DFT results

- PdS2 [C2/m, monoclinic]: r²SCAN+rVV10 mean onsite force constant of the palladium atoms 173 N/m, mean onsite force constant of the sulfur atoms 164 N/m
- RbTbTe3Zn [Cmcm, orthorhombic]: r²SCAN+rVV10 mean onsite force constant of the rubidium atoms 25 N/m, mean onsite force constant of the terbium atoms 98 N/m, mean onsite force constant of the zinc atoms 73 N/m, mean onsite force constant of the tellurium atoms 86 N/m